Formula, Symmetry, Method, Result
ZnGa5Al4, C2/m, r²SCAN, E above hull 111 meV per atom; crystal binding energy relative to isolated atoms 2.89 eV/atom; electronic DOS g(E_F) 0.36 per eV per atom; band value of the electronic specific heat coefficient 8.6 mJ/(mol K²); ρ_calc 4.87 g/cm^3
Y3Al4Sn2, P-62m, r²SCAN, E above hull 58 meV per atom; crystal binding energy relative to isolated atoms 4.24 eV/atom; electronic DOS g(E_F) 0.49 per eV per atom; band value of the electronic specific heat coefficient 10.44 mJ/(mol K²); ρ_calc 5.03 g/cm^3; energy of formation including the spin-orbit interaction -0.544 eV/atom
Si3PON5, Pc, first-order quasi-harmonic phonons in HSE06 (with r2SCAN's k-mesh correction), "K_R (300 K, HSE06) 145.2 GPa; average linear CTE (300–1000 K, HSE06) 2.0 ppm/°C; average linear thermal expansion coefficient at 300 K (HSE06) 0.6 ppm/°C; HSE06 Grüneisen parameter γ at 300 K 0.13; specific heat at constant pressure at 300 K calculated with HSE06 134 J/(mol K); HSE06 thermal pressure coefficient at 300 K 0.26 MPa/K"
SrAs2S4, P1, r2SCAN+rVV10, constant-volume heat capacity at 50 K 55.3 J/(mol K); constant-volume heat capacity at 100 K 103.6 J/(mol K); constant-volume heat capacity at 200 K 146.3 J/(mol K); constant-volume heat capacity at 298 K 160.3 J/(mol K); constant-volume heat capacity at 600 K 170.8 J/(mol K); constant-volume heat capacity at 1000 K 172.9 J/(mol K)